DFT results

C on O's site in GeO (Pca21) was studied in DD-RSH-CAM (remark: further charges may be stable), where its E(−2/−1) - E_VBM equals 1.67 eV and its E_CBM - E(−2/−1) equals 1.57 eV.
Within HSE06+BSE, tetragonal KRb3Pt2H4 (P-4m2, tetragonal) ([100] axis strained by -2.4%, remaining dimensions unchanged) is found to have a binding energy of the first direct exciton of 1.308 eV and a lowest bright exciton energy of 1.832 eV.
rhombohedral ordered Mg0.5Zn0.5S (R3m, rhombohedral) (at the lattice parameters of MgZnSe2) was studied in DFT-PBEsol (remark: without LO-TO splitting), where its highest Γ-point phonon frequency equals 288 1/cm.
Within hybrid DFT (HSE06), trigonal Ta2ZrV2N5 (P3m1, trigonal) is found to have a computed E_gap of 0.00 eV.
monoclinic MnCoC2 (Pm, monoclinic) was studied in PET-OMat-S (machine-learned potential), where its bulk modulus equals 201 GPa.
Within r²SCAN+U, monoclinic K2LiMnO4 (C2/m, monoclinic) (calculated at 300 K) is found to have a median MFP of heat-carrying phonons of 6.1 nm, a median v_g of heat-carrying phonons of 2.4 km s⁻¹ and a κ-weighted median phonon relaxation time of 2.2 ps.
monoclinic Ag3ZnF6 (P2_1/c, monoclinic) (face: (0 1 0), atoms: as cut) was studied in a search for surface states (r²SCAN), where its computed total in-gap energy width of surface states equals 0.21 eV, its computed intrusion of filled surface bands into the bulk gap equals 0.11 eV and its computed extension of empty surface states into the gap from the conduction band edge equals 0.10 eV.
The (100) surface of Ag2HgSnTe2Se2 (C2) was studied in r²SCAN+rVV10 (remark: may be polar), where its surface energy per unit area equals 0.67 J m⁻².
The (110) surface of Co4Ga3Al (P4/mmm) (4.0 Å film) was studied in DFT (r2SCAN), where its density of states N(E) averaged over approximately E_F ± 0.2 eV equals 0.319 states/eV per atom, its spin polarization near the Fermi level equals -20.60 % and its maximum local spin moment equals 1.645 μ_B.
Within r²SCAN+rVV10 with HSE06 band edges, Te vacancy in GaTeCl (Pnnm) (in the growth that favours it most) (remark: further charges may be stable) is found to have an energy of defect formation with the Fermi level at the gap centre of 1.48 eV.
Electrons in Cu2ZnSnSe4 (I-42m) was studied in r²SCAN + spin-orbit coupling (remark: The undoped crystal's own electrons and holes change the coefficient by 10 μV/K or more up to 10¹⁸ per cm³ at 300 K, up to 10¹⁹ at 600 K and up to 10²⁰ at 900 K, and the second set's often at heavier doping and lower temperature too. Those values hang on the gap, and on giving electrons and holes the same relaxation time. r2SCAN usually makes a gap too narrow. HSE06 gives these bands a gap of 0.57 eV), where its S at carrier concentration 1e+18 cm⁻³ and T = 600 K equals -75 μV/K, its S at carrier concentration 1e+19 cm⁻³ and T = 600 K equals -118 μV/K and its S at carrier concentration 1e+20 cm⁻³ and T = 600 K equals -115 μV/K.
tetragonal SrCaHf2N4 (P4mm, tetragonal) was studied in DFT (r2SCAN) (remark: without LO-TO splitting), where its highest Γ-point phonon frequency equals 755 1/cm.